{"compound": "Al3P2As", "space_group": "Cm", "method": "PBEsol+D3", "conventional cell volume (24 atoms) [Å³]": 504.4}
{"compound": "WN2", "space_group": "P63/mmc", "method": "r2SCAN meta-GGA", "conventional cell volume [Å³]": 57.06, "number of atoms in the cell": 6, "volume per atom [Å³]": 9.510}